First-principles data

PBEsol run on AlB2-type ScB2 (P6/mmm) finished: minimum optical phonon frequency ω_min at the Γ point (imaginary modes negative) = 427.6 cm^-1, e-ph resistivity at room temperature (I ∥ ab) = 7.455 uOhm cm, ρc (phonon-limited, 300 K) = 8.711 uOhm cm, λe-ph = 0.303, mean free path of electrons at room temperature = 13.82 nm [experiment: resistivity 55 μΩ cm]
PBE run on tetragonal ZnCa2P2 (I4/mmm) finished: theoretical lowest direct band-gap energy E_dir = 1.178 eV
rVV10 run on WMoTe4 (Pmmn), sheet, 2 layers finished: energy of cleavage = 0.47 J m-2
Stillinger-Weber (force field) run on tetragonal Zn2CdSeTe2 (I-4m2) finished: minimum optical phonon frequency ω_min at the Γ point (imaginary modes negative) = 70.75 cm^-1